DFT results

Formula & Space group & Method & Result \\
\hline
CaY2ZrO6 & R3 & PBEsol & cell volume V (hexagonal axes) 413.1 Å³; number of atoms in the cell 30 \\
Mg2C3 & Pnnm & AM05 & cell volume V 125.4 Å³; number of atoms in the cell 10 \\
Nb2W4C3Si3 & P3m1 & HSE06 & cell volume V (12 atoms) 153.3 Å³ \\
Nb8CN7 & C2/m & PBEsol & cell volume V 335.2 Å³; number of formula units Z 2 \\
GeO2 & P-31m & r²SCAN+rVV10 & cell volume V 192.7 Å³; number of atoms in the cell 12; volume per atom 16.06 Å³ \\
Zr3Hf5O4 & Cm & N12 & cell volume V 361.6 Å³; number of formula units Z 2 \\
GaAlHg4Cu10 & Cmmm & LDA+SOC & cell volume V (32 atoms) 427.1 Å³; volume per atom 13.35 Å³ \\
BaSrTi2O6 & Amm2 & PET-MAD-S 1.6 (machine-learned potential) & cell volume V (20 atoms) 249.3 Å³ \\
Zn3FeC4 & Immm & PBE & cell volume V 163.7 Å³; number of formula units Z 2 \\
Ca2Mg2As2O & I4/mmm & r²SCAN & cell volume V (14 atoms) 265.4 Å³ \\
PtIr3Nb4 & P2/m & r²SCAN & cell volume V 127.4 Å³; number of formula units Z 1 \\
CoRaN3 & C2/m & PET-MAD-S 1.6 (machine-learned potential) & cell volume V (20 atoms) 385.1 Å³ \\
KCu2InF8 & I422 & r²SCAN & cell volume V (Z = 2) 310.3 Å³ \\
HgZnTe2 & R3m & SCAN+rVV10 & cell volume V (hexagonal axes) 368.6 Å³; number of formula units Z 3 \\
GeSiO4 & Cmmm & WC & cell volume V (12 atoms) 103.2 Å³ \\
Zn2CdPSb & P4mm & PBE & cell volume V 117.9 Å³; number of atoms in the cell 5; volume per atom 23.57 Å³ \\